crystal  space group  theory  cell volume [Å³]  number of formula units Z  volume per atom [Å³]
NiB  P63/mmc  DFT (r2SCAN)  33.58  2  8.396